Computed values

Crystal  Symmetry  Functional  Result
IrNb$_{3}$Pt$_{2}$  No. 123  r2SCAN  unit cell volume (Z = 1) 96.36 Å³
Br  No. 64  r2SCAN+rVV10  unit cell volume 243.9 Å³; number of atoms in the cell 8
Be$_{2}$Te$_{3}$Zn  No. 36  r2SCAN+rVV10  unit cell volume (24 atoms) 579.6 Å³; volume per atom 24.15 Å³
Ag$_{3}$Bi$_{8}$CuPt$_{4}$  No. 164  r2SCAN  unit cell volume 384.2 Å³; number of atoms in the cell 16
AlH3  R-3c  LDA  unit cell volume (hexagonal axes) 186.1 Å³; number of atoms in the cell 24; volume per atom 7.753 Å³
SrRuNiSi2  I-4m2  AM05  unit cell volume (Z = 2) 168.3 Å³; volume per atom 16.83 Å³
AlZn  No. 65  PBEsol  unit cell volume 63.68 Å³; number of formula units Z 2
MoS$_{2}$Se$_{6}$W$_{3}$  No. 6  GFN1-xTB (tight binding)  unit cell volume 221.9 Å³; number of formula units Z 1
HfN  No. 194  r2SCAN  unit cell volume (Z = 4) 93.04 Å³
Y3ScPt4Bi4  P-43m  PET-OMat-S (machine-learned potential)  unit cell volume 300.2 Å³; number of atoms in the cell 12
Mo$_{5}$Nb$_{6}$Pd  No. 71  r2SCAN  unit cell volume 399.6 Å³; number of formula units Z 2
BiC$_{3}$N$_{6}$Y  No. 161  r2SCAN  unit cell volume (hexagonal axes) 1120 Å³; number of formula units Z 6; volume per atom 16.97 Å³
BiHgP  No. 160  LDA  unit cell volume (hexagonal axes, 9 atoms) 226.0 Å³
BiCl$_{2}$CuS  No. 63  r2SCAN+D3(BJ)  unit cell volume 426.6 Å³; number of atoms in the cell 20; volume per atom 21.33 Å³
Sr2HfSnO6  P4/mmm  PBE  unit cell volume (Z = 1) 141.9 Å³; volume per atom 14.19 Å³
CSi$_{5}$  No. 156  GFN1-xTB (tight binding)  unit cell volume (Z = 1) 109.8 Å³
In3GaAlSb5  #160  r2SCAN  unit cell volume (hexagonal axes) 983.2 Å³; number of formula units Z 3
LuInSn2  P4/nmm  PBEsol  unit cell volume (8 atoms) 191.1 Å³
Co$_{4}$GdSi$_{3}$Zn  No. 107  r2SCAN  unit cell volume 232.6 Å³; number of atoms in the cell 18
Pt$_{2}$RbSb$_{2}$  No. 139  r2SCAN+rVV10  unit cell volume 269.4 Å³; number of atoms in the cell 10
CdTe$_{2}$Zn  No. 160  PET-OMAD-S (machine-learned potential)  unit cell volume (hexagonal axes, 12 atoms) 372.9 Å³; volume per atom 31.07 Å³
BeGaO$_{4}$V  No. 63  r2SCAN+U  unit cell volume 264.0 Å³; number of formula units Z 4
NbO2Br  Ama2  vdW-DF-cx  unit cell volume (Z = 4) 278.4 Å³; volume per atom 17.40 Å³
GaInO$_{3}$  No. 160  MACE-MPA-0 (machine-learned potential)  unit cell volume (hexagonal axes) 180.2 Å³; number of atoms in the cell 15